Sn2In3PtSc3 in P-62m; DFT-r2SCAN; CIE 1976 lightness: 75; a* (CIELAB colour): 4; colour coordinate b*: -6; C* value in CIELAB color space: 7
Ga2Ag4MgCa in R-3m; DFT-r2SCAN; CIE 1976 lightness: 85; a* (CIELAB colour): 1; colour coordinate b*: 12; C* value in CIELAB color space: 12
Y2MgIn in P4/mmm; DFT-r2SCAN; CIE 1976 lightness: 79; a* (CIELAB colour): 0.00; colour coordinate b*: 3; C* value in CIELAB color space: 3
ZnIr2Si in Cmcm; DFT-r2SCAN; CIE 1976 lightness: 75; a* (CIELAB colour): 1; colour coordinate b*: 1; C* value in CIELAB color space: 1
Ga2Pt9Zr in P4/mmm; DFT-r2SCAN; CIE 1976 lightness: 82; a* (CIELAB colour): -1; colour coordinate b*: -4; C* value in CIELAB color space: 4
RuMgB2 in Pnma; DFT-r2SCAN; CIE 1976 lightness: 76; a* (CIELAB colour): -2; colour coordinate b*: -1; C* value in CIELAB color space: 2
CuMgCa2 in Cmcm; DFT-r2SCAN; CIE 1976 lightness: 85; a* (CIELAB colour): -2; colour coordinate b*: 5; C* value in CIELAB color space: 5
Zn3La2Ge4 in Cmce; DFT-r2SCAN; CIE 1976 lightness: 81; a* (CIELAB colour): 1; colour coordinate b*: -1; C* value in CIELAB color space: 1
Ba6PSe2Br3 in C2/m; r2SCAN+rVV10; CIE 1976 lightness: 38; a* (CIELAB colour): -13; colour coordinate b*: -7; C* value in CIELAB color space: 15
Eu2CdAs2 in Cmc21; r2SCAN+rVV10; CIE 1976 lightness: 64; a* (CIELAB colour): 1; colour coordinate b*: -6; C* value in CIELAB color space: 6
BaMgPtAg in R3m; DFT-r2SCAN; CIE 1976 lightness: 77; a* (CIELAB colour): 1; colour coordinate b*: 11; C* value in CIELAB color space: 11
GaRhMg in P-62m; DFT-r2SCAN; CIE 1976 lightness: 84; a* (CIELAB colour): -1; colour coordinate b*: 8; C* value in CIELAB color space: 8
Sc3Pd12In in P4/mmm; DFT-r2SCAN; CIE 1976 lightness: 81; a* (CIELAB colour): -3; colour coordinate b*: -7; C* value in CIELAB color space: 7
Ba2Ir3CuSn4 in P-4m2; DFT-r2SCAN; CIE 1976 lightness: 79; a* (CIELAB colour): -4; colour coordinate b*: 12; C* value in CIELAB color space: 12
PdMoTi4 in P4/mmm; DFT-r2SCAN; CIE 1976 lightness: 82; a* (CIELAB colour): 0.00; colour coordinate b*: 6; C* value in CIELAB color space: 6
AgIrHf4 in P4/mmm; DFT-r2SCAN; CIE 1976 lightness: 78; a* (CIELAB colour): -3; colour coordinate b*: 4; C* value in CIELAB color space: 5
BaPt2Ga2 in P4/nmm; DFT-r2SCAN; CIE 1976 lightness: 82; a* (CIELAB colour): 1; colour coordinate b*: 14; C* value in CIELAB color space: 14
InNi2La2 in P4/mbm; DFT-r2SCAN; CIE 1976 lightness: 80; a* (CIELAB colour): 0.00; colour coordinate b*: 1; C* value in CIELAB color space: 1
Al3CuPd2Zr3 in P-62m; DFT-r2SCAN; CIE 1976 lightness: 81; a* (CIELAB colour): -3; colour coordinate b*: 3; C* value in CIELAB color space: 4
MgPt3Ga2 in P6/mmm; DFT-r2SCAN; CIE 1976 lightness: 82; a* (CIELAB colour): 0.00; colour coordinate b*: 2; C* value in CIELAB color space: 2
ScNiPtZn in I-4m2; DFT-r2SCAN; CIE 1976 lightness: 79; a* (CIELAB colour): 1; colour coordinate b*: 10; C* value in CIELAB color space: 10
Ru2Mg3La2 in C2/m; DFT-r2SCAN; CIE 1976 lightness: 81; a* (CIELAB colour): 0.00; colour coordinate b*: 1; C* value in CIELAB color space: 1
PtIr3Mg2Si4 in P-4m2; DFT-r2SCAN; CIE 1976 lightness: 79; a* (CIELAB colour): 2; colour coordinate b*: -3; C* value in CIELAB color space: 3
In5Sn4Bi2 in C2/m; DFT-r2SCAN; CIE 1976 lightness: 95; a* (CIELAB colour): 0.00; colour coordinate b*: 1; C* value in CIELAB color space: 1
AgRuTi4 in P4/mmm; DFT-r2SCAN; CIE 1976 lightness: 81; a* (CIELAB colour): -1; colour coordinate b*: 3; C* value in CIELAB color space: 3
Sn4Cu4Y3 in Immm; DFT-r2SCAN; CIE 1976 lightness: 75; a* (CIELAB colour): -2; colour coordinate b*: -1; C* value in CIELAB color space: 2
ZrTi4Rh5 in P4/mmm; DFT-r2SCAN; CIE 1976 lightness: 72; a* (CIELAB colour): 5; colour coordinate b*: -2; C* value in CIELAB color space: 6
CuLaSrGe3 in Fmmm; DFT-r2SCAN; CIE 1976 lightness: 73; a* (CIELAB colour): -2; colour coordinate b*: 0.00; C* value in CIELAB color space: 2
Bi2Ga2Ba in I4/mmm; r2SCAN+rVV10; CIE 1976 lightness: 78; a* (CIELAB colour): -4; colour coordinate b*: -5; C* value in CIELAB color space: 6
CuNi5Sb2 in I4/mmm; DFT-r2SCAN; CIE 1976 lightness: 78; a* (CIELAB colour): 2; colour coordinate b*: 10; C* value in CIELAB color space: 10
Au3Pt2La in P6/mmm; DFT-r2SCAN; CIE 1976 lightness: 81; a* (CIELAB colour): -1; colour coordinate b*: 3; C* value in CIELAB color space: 3
SrRuAl4 in Pmma; DFT-r2SCAN; CIE 1976 lightness: 75; a* (CIELAB colour): -2; colour coordinate b*: -1; C* value in CIELAB color space: 2